## AsGe₂Ni₉ (P4/mmm)
DFT (r2SCAN) results
worst-axis ρ0λ: 30.6 ×10⁻¹⁶ Ω m²

## BiI₄Tl (C2/c)
r2SCAN+rVV10 results
average QTAIM charge of Tl: 0.59 e
average QTAIM charge of Bi: 1.19 e
average QTAIM charge of I: -0.44 e